Simulation summary

1. C3H15Cl3MnNO3P [P21]: r²SCAN+rVV10 mean electron effective mass 5.40 m_e
2. PbPdYb [#189]: r²SCAN interband ε2 (0.5 eV) 72, interband ε2 (0.75 eV) 38, interband ε2 (1 eV) 22, interband ε2 (1.25 eV) 28, interband ε2 (1.5 eV) 26, interband ε2 (2 eV) 21
3. BeCdS2 [#33], N at the S position, 4a position (0.05, 0.6, 0.66), optimal growth conditions for forming this defect: r²SCAN with HSE06 band edges formation energy with Fermi level in mid gap 1.91 eV
4. Cu4Co3Sc2 [#69]: r²SCAN nearest neighbours (Co–Co) 2.33 Å, nearest neighbours (Cu–Cu) 2.38 Å, nearest neighbours (Sc–Cu) 2.75 Å
5. AuAgPt2Ca4 [#166]: r²SCAN states at Fermi level with spin-orbit coupling 0.50 per eV per atom
6. Sr2AuO3 [Immm]: r²SCAN interband ε2 (3 eV) 0.90, interband ε2 (5 eV) 5.2
7. TiV5Sn2O2 [Amm2]: r²SCAN density 6.821 g/cm³, mean distance to the nearest neighbour 2.162 Å, lattice constant a 7.940 Å, lattice constant b 3.320 Å, lattice constant c 10.56 Å, mean distance from Ti to its 2 nearest neighbours 2.026 Å
8. Cs2SiH6 [#164]: r²SCAN energy above hull 26 meV/atom, cohesive energy 2.49 eV/atom, density 3.45 g/cm³
9. Ga9Zn2Mg3 [#71]: r²SCAN nearest neighbours (Ga–Ga) 2.52 Å, nearest neighbours (Zn–Ga) 2.64 Å, nearest neighbours (Mg–Ga) 3.00 Å, nearest neighbours (Mg–Zn) 3.02 Å
10. PaAs2 [#129]: r²SCAN interband ε2 (0.5 eV) 21, interband ε2 (0.75 eV) 17, interband ε2 (1 eV) 16, interband ε2 (1.25 eV) 16, interband ε2 (1.5 eV) 18, interband ε2 (2 eV) 27
11. Y6CoBr10 [P-1]: HSE06 calculated band gap 0.83 eV
12. pentasilver orthoperiodate (Ag5IO6) [#167]: optB88-vdW formation energy -0.29 eV/atom
13. Al3Ca3SbSi2O14 [#150]: r²SCAN (remark: signs depend on the cell's orientation) ions' part of the Pockels coefficient (r11) 0.82 pm/V, ions' part of the Pockels coefficient (r41) 0.32 pm/V
14. BaC2O4 [P-1]: r²SCAN bulk over shear modulus 2.64, longitudinal sound speed 4.08 km/s, transverse sound speed 2.05 km/s, mean sound speed 2.30 km/s, Debye temperature 286 K, minimum lattice thermal conductivity 0.80 W/(m K)
15. CrScZnS4(110) surface [#74], terminated by a half-occupied layer of Zn over S: r²SCAN moment within spheres of topmost atoms (Cr) 2.67 μB
16. C15H17N5S2 [#2]: r²SCAN+rVV10 electron mass (along b) 3.5 m_e
17. TaVBr6 [P-31m]: r²SCAN+U+rVV10 distance to the next valence band of its spin 0.81 eV
18. EuNpO4 [R-3m]: r²SCAN+U electrons per atom (filled shells, Np 5f) 3.5, band centre from the Fermi level (filled shells, Np 5f) -1.87 eV, electrons per atom (filled shells, O 2p) 4.6, band centre from the Fermi level (filled shells, O 2p) -3.23 eV
19. Li3TiV3O8 [C2/m]: r²SCAN+U shifted to the HSE06 gap calculated onset above band gap 0.60 eV, onset of direct absorption at 10 per μm 2.91 eV, direct absorption at 589 nm 0.00 per μm, efficiency of an ideal solar cell 0.5 μm thick by direct absorption 4.9 %
20. bilayer with MoSeTe on top of MoTeSe: r²SCAN+rVV10 binding energy 17.6 meV/Å², spacing 3.69 Å, interface dipole -0.137 eV
21. Co4Ni15Ge [P4/mmm]: r²SCAN electrons per atom (filled shells, Co 3d) 7.7, band centre from the Fermi level (filled shells, Co 3d) -3.05 eV, electrons per atom (filled shells, Ni 3d) 8.8, band centre from the Fermi level (filled shells, Ni 3d) -2.46 eV, electrons per atom (filled shells, Ge 4s) 1.5, band centre from the Fermi level (filled shells, Ge 4s) -10.01 eV
22. ZrNbB3 [Cmcm]: r²SCAN elastic constant (C44) 220 GPa, elastic constant (C55) 258 GPa, elastic constant (C66) 241 GPa
23. La2Au3GaAl4 [P-4m2]: r²SCAN shear modulus 45.0 GPa, Young's modulus 117 GPa, Poisson ratio 0.30, density 8.41 g/cm³, hydrostatic bulk modulus 98.6 GPa, universal anisotropy index 0.25
24. F-43m CdTe(110) on top of Fd-3m ZnAl2O4(110): r²SCAN+rVV10 work of separation 0.52 J/m², shortest distance across 2.22 Å, interface dipole -0.59 eV